[r2SCAN with independent particles and HSE06's gap, at long wavelengths] Ta₂AlO₆ in P4₂/mnm, gap: HSE06, wavelength: 589, thickness: 500: index of refraction n(λ → ∞) at the independent-particle level = 2.409, independent-particle birefringence Δn in the long-wavelength limit = 0.601